| Compound | Space group | Method | DOS at EF with SOC [per eV per atom] |
|---|---|---|---|
| SbAs (antimony arsenide) | R3m, #160 | r²SCAN+rVV10 | 0.09 |